{"compound": "Au₃SbS₃", "space_group": "R3c, no. 161", "system": "temperature: 600, bands: hse06, carriers: electrons, doping: 19", "method": "AMSET without the carriers' screening of phonons (r2SCAN's bands fitted to HSE06's, with spin-orbit coupling)", "AMSET thermopower at n = 10¹⁹ cm⁻³ and T = 600 K [uV/K]": -422, "maximum n-type power factor at 600 K (AMSET) [μW/(cm K²)]": 30.3, "AMSET-calculated best-axis power factor (PF) at 600 K, maximized over electron concentration [μW/(cm K²)]": 39.9, "AMSET n-type PF_best/PF_worst at 600 K and the optimal doping for the best axis": 1.6, "zT_max (n-type, 600 K, assumed κ_lat)": 1.13}
{"compound": "CaBi₂O₄", "space_group": "C2/m, no. 12", "system": "Bi self-interstitial", "method": "r2SCAN with HSE06 band edges", "remark": "further charges may be stable", "zero-phonon line for hole capture in charge state -1 [eV]": 2.27, "reorganisation energy λ for hole capture by a centre of charge -1 [eV]": 0.58, "mean phonon energy ħω for hole capture at q = -1 [meV]": 43, "Huang–Rhys factor (lower bound) for hole capture in the -1 charge state": 13.6, "ΔEb (classical, nonradiative hole capture, q = -1) [eV]": 1.23, "PL band maximum ħω_max for radiative capture of a VBM hole in charge state -1 [eV]": 1.69}
{"compound": "GdHSe", "space_group": "P6̄m2, no. 187", "method": "r2SCAN", "max. atomic-sphere spin moment ms [μB]": 6.86}
{"compound": "niobium arsenide (103)/cadmium bromide (0001) [4H polytype]", "method": "r2SCAN+rVV10 with HSE06 band edges", "remark": "this method failed a lab check: a barrier's change between two metals on one substrate", "n-type Schottky barrier [eV]": 0.72, "p-type Schottky barrier [eV]": 3.17}